DFT results

Task: estimate the DFT (r2SCAN) result for SrPt(BO3)2 (R-3, No. 148).
Answer: electron mass (in the ab plane) 2.3 m_e and electron mass (along c) 3.8 m_e

Task: estimate the r2SCAN with HSE06 band edges result for the Si_i defect in X2-Y2SiO5.
Answer: transition level above valence band (+4/+2) 3.07 eV, transition level below conduction band (+4/+2) 3.44 eV, transition level above valence band (+2/0) 4.46 eV, transition level below conduction band (+2/0) 2.05 eV, transition level above valence band (0/-2) 5.24 eV and transition level below conduction band (0/-2) 1.27 eV

Q: What does DFT (r2SCAN) give for Ag4ClF3 (Pmmn)?
A: The electrons per atom (filled shells, Ag 4d) is 9.9, the band centre from the valence band top (filled shells, Ag 4d) is -1.98 eV, the electrons per atom (filled shells, Cl 3p) is 5.5, the band centre from the valence band top (filled shells, Cl 3p) is -4.70 eV, the electrons per atom (filled shells, F 2p) is 5.7 and the band centre from the valence band top (filled shells, F 2p) is -3.93 eV.

Task: estimate the DFT (r2SCAN) result for a (01-11) slab of A-Gd2O3 (terminated by O over Gd).
Answer: outer atoms move out from slab middle (O) -0.02 Å

Task: estimate the r2SCAN+rVV10 result for Hg2PaBr5 (I4/mmm, No. 139).
Answer: nearest neighbours (Pa–Br) 2.68 Å and nearest neighbours (Hg–Hg) 2.86 Å

Q: What does hybrid DFT (HSE06) give for Y7BiCu16O32 (P2, No. 3)?
A: The largest atomic moment is 0.71 μB, the magnetisation is 0.00 T and the lead of parallel spins over the best other order is -2 meV per magnetic atom.

Q: What does r2SCAN+rVV10 give for ordered AgTe0.5S0.5 (Cmc21, No. 36)?
A: The mean on site force constant (Ag) is 52 N/m, the mean on site force constant (Te) is 106 N/m and the mean on site force constant (S) is 99 N/m.

Q: What does DFT (r2SCAN) give for MnAlCr2Se6 (R3, No. 146)?
A: The mean on site force constant (Mn) is 108 N/m, the mean on site force constant (Al) is 91 N/m, the mean on site force constant (Cr) is 142 N/m and the mean on site force constant (Se) is 114 N/m.

Task: estimate the DFT (r2SCAN) result for Li2VO2(PO4) (Pna21, No. 33).
Answer: bulk over shear modulus 1.55, longitudinal sound speed 6.39 km/s, transverse sound speed 3.77 km/s, mean sound speed 4.17 km/s, Debye temperature 574 K and minimum lattice thermal conductivity 1.7 W/(m K)

Task: estimate the r2SCAN+rVV10 result for LiGa(BO3)(OH)·H2O (Cc, No. 9).
Answer: hole mass (along b) 2.4 m_e and hole mass (along a) 2.7 m_e

Q: What does r2SCAN+rVV10 and r2SCAN give for S4I2O15 (P1, No. 1) (remark: signs depend on the cell's orientation)?
A: The piezoelectric stress coefficient (e11) is -0.07 C/m², the piezoelectric stress coefficient (e12) is -0.14 C/m², the piezoelectric stress coefficient (e13) is -0.03 C/m², the piezoelectric stress coefficient (e14) is -0.07 C/m², the piezoelectric stress coefficient (e15) is 0.03 C/m² and the piezoelectric stress coefficient (e16) is 0.10 C/m².

Task: estimate the DFT (PBEsol) result for BaMnGe (P4/nmm, No. 129) (at 3 GPa).
Answer: lowest optical phonon at the zone centre (negative if imaginary) 73.11 cm⁻¹

Q: What does DFT (r2SCAN) give for the (0001) surface of NiAs-type NiBi (P63/mmc) (ending in half a plane of Bi over Ni)?
A: The tensile surface stress averaged over directions is 1.2 N/m.

Q: What does DFT (r2SCAN) give for CoAl3 (P42/mnm, No. 136) (ISPIN = 1)?
A: The density is 3.88 g/cm³, the cohesive energy is 4.21 eV/atom and the states at Fermi level is 0.205 per eV per atom.

Task: estimate the r2SCAN+SOC result for Fe3AuAl4 (P4/mmm).
Answer: orbital moments (spins along a, Au) 0.007 μB

Task: estimate the r2SCAN+rVV10 result for BaAgScTe3 (P21/m, No. 11).
Answer: electrons per atom (filled shells, Ag 4d) 9.9, band centre from the valence band top (filled shells, Ag 4d) -4.45 eV, electrons per atom (filled shells, Ba 5p) 6.0, band centre from the valence band top (filled shells, Ba 5p) -13.64 eV, electrons per atom (filled shells, Sc 3d) 1.7 and band centre from the valence band top (filled shells, Sc 3d) -2.42 eV